Compound	Symmetry	Case	Method	Remark	Interaction energy of the pair (negative for attraction) [eV]
C4In2P2ScTi7	P3m1	middle impurity pair	HSE06 hybrid DFT	doubtful: it includes the strain energy of another functional's geometry	0.316
Fe9Ge8Re	P-62m	pair in the far arrangement	HSE06 hybrid DFT	doubtful: it includes the strain energy of another functional's geometry	0.279
Al7GeTi8	Imma	pair in the far arrangement	HISS	doubtful: it includes the strain energy of another functional's geometry	0.046
Mg5InY8Ga2	I4mm	far pair	DFT-LDA	doubtful: it includes the strain energy of another functional's geometry	0.038